cubic Cs3Ge (cesium germanide) (space group I-43m), wavelength: 555, thickness: 200 by r2SCAN => lowest of the three principal plasma energies 1.53 eV, intermediate-to-maximum principal plasma frequency ratio 1, spectral width of the transparent region above the lowest plasmon frequency 0.00 eV, spectral reflectance at 555 nm 10 %, quasi-static Q_LSPR (−ε_1/ε_2) at 555 nm 0.00, CIE 1976 lightness (L*) 38
K5Te (space group Pmmn) by r2SCAN => lowest of the three principal plasma energies 1.45 eV, intermediate-to-maximum principal plasma frequency ratio 0.64, fraction of incident solar radiation absorbed by a flat surface 58 %, daylight transmittance at a film thickness of 10 nm 89 %, quasi-static Q_LSPR (−ε_1/ε_2) at 633 nm 0.32, spectral reflectance at 633 nm 28 %
tetragonal Sc5SiSe4 (space group I4/m), wavelength: 633, thickness: 10 by PBEsol => lowest of the three principal plasma energies 4.04 eV, intermediate-to-maximum principal plasma frequency ratio 0.83, spectral reflectance at 633 nm 37 %, quasi-static Q_LSPR (−ε_1/ε_2) at 633 nm 0.00, CIE 1976 lightness (L*) 68, a* value -2
rhombohedral KSnS2 (potassium tin sulfide) (space group R-3m) by r2SCAN => lowest of the three principal plasma energies 0.75 eV, intermediate-to-maximum principal plasma frequency ratio 1, fraction of incident solar radiation absorbed by a flat surface 73 %, daylight transmittance at a film thickness of 200 nm 35 %, quasi-static Q_LSPR (−ε_1/ε_2) at 555 nm 0.00, spectral reflectance at 555 nm 23 %
tetragonal BaSrAg2O4 (barium strontium silver oxide) (space group P4/mmm) by r2SCAN => lowest of the three principal plasma energies 0.43 eV, intermediate-to-maximum principal plasma frequency ratio 1, fraction of incident solar radiation absorbed by a flat surface 54 %, daylight transmittance at a film thickness of 10 nm 88 %, quasi-static Q_LSPR (−ε_1/ε_2) at 633 nm 0.00, spectral reflectance at 633 nm 40 %
tetragonal Ca3YO4 (calcium yttrium oxide) (space group I4/mmm), wavelength: 633, thickness: 10 by PBEsol => lowest of the three principal plasma energies 3.74 eV, intermediate-to-maximum principal plasma frequency ratio 1, spectral width of the transparent region above the lowest plasmon frequency 2.74 eV, spectral reflectance at 633 nm 67 %, quasi-static Q_LSPR (−ε_1/ε_2) at 633 nm 2.30, CIE 1976 lightness (L*) 54